Crystal & Symmetry & Case & Theory & Lowest optical phonon at the zone centre (negative if imaginary) [cm⁻¹] \\
\hline
paramontroseite VO2 & Pnma & -1.2% biaxial strain in the (010) plane & r²SCAN & 10.10 \\
antiperovskite tetramanganese nitride & Pm-3m & at 3 GPa & MACE-MPA-0 (machine-learned potential) & 126.1 \\